Calculated properties

- LiCaSn [P63/mmc]: DFT-PBEsol conventional cell volume 144.7 Å³, number of formula units Z 2, volume per atom 24.11 Å³
- NaAgC2 [P4/mmm, tetragonal]: MACE-MPA-0 (machine-learned potential) volume of the conventional unit cell (Z = 1) 78.46 Å³, volume per atom 19.62 Å³